{"formula": "WC-type hafnium(III) nitride", "xc": "GGA-PBEsol", "volume of the conventional unit cell [Å³]": 23.54, "number of atoms in the cell": 2, "volume per atom [Å³]": 11.77}